Simulation summary

α-CaF2 (111)/tetragonal tellurium dioxide (110) heterojunction by r²SCAN+rVV10 with HSE06 band edges -> valence offset (film less substrate) -3.04 eV, conduction offset (film less substrate) 2.32 eV
VAgS2 (P6_3/mmc, #194) by r2SCAN -> log moment slope with log volume 6.48, hydrostatic bulk modulus 63.7 GPa
Ag2SrSiSe2S2 (C2, #5) by r2SCAN -> field gradient Vzz (Ag) -11.7 ×10²¹ V/m², field gradient's asymmetry (Ag) 0.90, field gradient Vzz (Sr) -3.60 ×10²¹ V/m², field gradient's asymmetry (Sr) 0.02, quadrupole coupling size (Sr) 26.5 MHz, highest NQR line (Sr) 4.42 MHz
BaSrInWO6 (C2/c) by r²SCAN+U -> electron mass (along a) 1.9 m_e, electron mass (along b) 2.4 m_e
CaSrSi (P-62m, #189) by r2SCAN -> density 2.84 g/cm³, energy above competing phases 41 meV/atom, cohesive energy 3.35 eV/atom
Fe2Nd2Si2C (C2/m, #12) by r2SCAN -> volume 17.2 Å³ per atom
BiVBaO6 (P312, #149) by PET-OMAD-S (machine-learned potential) -> lowest optical phonon at the zone centre (negative if imaginary) -41.73 cm⁻¹
AlZn3Pt4La2 (P-4m2, #115) by r2SCAN -> wavelength (dip in reflectance) 510 nm, reflectance (dip in reflectance) 45 %